First-principles data

* Mo3S4(010) surface (space group P-1), terminated by S over S, 2 Mo and S: DFT (r2SCAN) work function 5.49 eV
* YGaSnSi (space group P4/mmm), (110)-plane biaxial strain: +3%: DFT (r2SCAN) volume 22.1 Å³/atom